When MgCd7Te8 (space group F-43m) is calculated with r2SCAN and r2SCAN+rVV10 (remark: signs depend on the cell's orientation), the ions' part of the Pockels coefficient (r41) is -0.70 pm/V.

When ZrAsO₄ (space group Cm) is calculated with DFT-r2SCAN (remark: signs depend on the cell's orientation), the ions' part of the Pockels coefficient (r33) is -1.10 pm/V, the ions' part of the Pockels coefficient (r11) is 1.07 pm/V, the ions' part of the Pockels coefficient (r31) is -0.98 pm/V, the ions' part of the Pockels coefficient (r53) is -0.90 pm/V, the ions' part of the Pockels coefficient (r13) is -1.03 pm/V and the ions' part of the Pockels coefficient (r62) is -0.84 pm/V.

We ran DFT-r2SCAN on SrTa₄O₁₁ (space group P6₃22) (remark: signs depend on the cell's orientation) and found that its ions' part of the Pockels coefficient (r41) is -0.84 pm/V.

We ran DFT-r2SCAN on ordered Hf₀.₅Ti₀.₅O₂ (space group P1) (remark: signs depend on the cell's orientation) and found that its ions' part of the Pockels coefficient (r22) is 3.37 pm/V, its ions' part of the Pockels coefficient (r43) is 1.48 pm/V, its ions' part of the Pockels coefficient (r32) is 1.37 pm/V, its ions' part of the Pockels coefficient (r61) is 1.48 pm/V, its ions' part of the Pockels coefficient (r12) is 1.48 pm/V and its ions' part of the Pockels coefficient (r11) is 1.16 pm/V.

We ran DFT-r2SCAN on YBiMg₂O₆ (space group R3) (remark: signs depend on the cell's orientation) and found that its ions' part of the Pockels coefficient (r13) is -3.87 pm/V, its ions' part of the Pockels coefficient (r22) is -0.87 pm/V, its ions' part of the Pockels coefficient (r33) is 0.18 pm/V, its ions' part of the Pockels coefficient (r51) is -0.35 pm/V, its ions' part of the Pockels coefficient (r11) is 0.04 pm/V and its ions' part of the Pockels coefficient (r41) is 0.52 pm/V.

When HgAsP (space group R3m) is calculated with r2SCAN and r2SCAN+rVV10 (remark: signs depend on the cell's orientation), the ions' part of the Pockels coefficient (r33) is 0.21 pm/V, the ions' part of the Pockels coefficient (r22) is -0.25 pm/V, the ions' part of the Pockels coefficient (r51) is 0.26 pm/V and the ions' part of the Pockels coefficient (r13) is -0.06 pm/V.

We ran DFT-r2SCAN on Al₅P₃Se₃ (space group Pmm2) (remark: signs depend on the cell's orientation) and found that its ions' part of the Pockels coefficient (r51) is -0.13 pm/V, its ions' part of the Pockels coefficient (r23) is 0.41 pm/V, its ions' part of the Pockels coefficient (r42) is 0.42 pm/V, its ions' part of the Pockels coefficient (r13) is -0.39 pm/V and its ions' part of the Pockels coefficient (r33) is 0.03 pm/V.

We ran DFT-r2SCAN on Al₄SnO₇ (space group Pmn2₁) (remark: signs depend on the cell's orientation) and found that its ions' part of the Pockels coefficient (r33) is -2.35 pm/V, its ions' part of the Pockels coefficient (r42) is -1.53 pm/V, its ions' part of the Pockels coefficient (r13) is -1.29 pm/V, its ions' part of the Pockels coefficient (r51) is -1.28 pm/V and its ions' part of the Pockels coefficient (r23) is -1.16 pm/V.

We ran DFT-r2SCAN on RbMgBO₃ (space group P2₁3) (remark: signs depend on the cell's orientation) and found that its ions' part of the Pockels coefficient (r41) is 0.02 pm/V.

When KBrO3 (space group R3m) is calculated with DFT-r2SCAN (remark: signs depend on the cell's orientation), the ions' part of the Pockels coefficient (r33) is -1.94 pm/V, the ions' part of the Pockels coefficient (r51) is -0.85 pm/V, the ions' part of the Pockels coefficient (r13) is -0.65 pm/V and the ions' part of the Pockels coefficient (r22) is 0.10 pm/V.

We ran DFT-r2SCAN on half-Heusler NbRhSn (remark: signs depend on the cell's orientation) and found that its ions' part of the Pockels coefficient (r41) is -0.95 pm/V.

We ran DFT-r2SCAN on Pr₃Si₆N₁₁ (space group P4bm) (remark: signs depend on the cell's orientation) and found that its ions' part of the Pockels coefficient (r13) is -1.38 pm/V, its ions' part of the Pockels coefficient (r33) is -1.62 pm/V and its ions' part of the Pockels coefficient (r51) is -0.06 pm/V.

We ran DFT-r2SCAN on Ca4Mg4Fe3H22 (space group P-43m) (remark: signs depend on the cell's orientation) and found that its ions' part of the Pockels coefficient (r41) is 1.18 pm/V.

When NH₄BePO₄ (beryllium ammonium phosphate) (space group Pna2₁) is calculated with DFT-r2SCAN (remark: signs depend on the cell's orientation), the ions' part of the Pockels coefficient (r13) is -0.77 pm/V, the ions' part of the Pockels coefficient (r33) is 0.57 pm/V, the ions' part of the Pockels coefficient (r42) is 0.47 pm/V, the ions' part of the Pockels coefficient (r23) is 0.42 pm/V and the ions' part of the Pockels coefficient (r51) is 0.00 pm/V.

When Li4(BH4)(NH2)3 (space group I213) is calculated with DFT-r2SCAN (remark: signs depend on the cell's orientation), the ions' part of the Pockels coefficient (r41) is 0.12 pm/V.

When La₄O₄SeS₂ (space group Amm2) is calculated with DFT-r2SCAN (remark: signs depend on the cell's orientation), the ions' part of the Pockels coefficient (r13) is 1.66 pm/V, the ions' part of the Pockels coefficient (r33) is 1.22 pm/V, the ions' part of the Pockels coefficient (r51) is -0.24 pm/V, the ions' part of the Pockels coefficient (r23) is -0.12 pm/V and the ions' part of the Pockels coefficient (r42) is 0.02 pm/V.